Computed values

compound & space group & system & functional & density of states within about 0.2 eV of the Fermi level [states/eV per atom] \\
\hline
SrCu$_2$Al$_3$ & P6/mmm & on the lattice of SrAg2Al3 & BEEF-vdW & 0.358 \\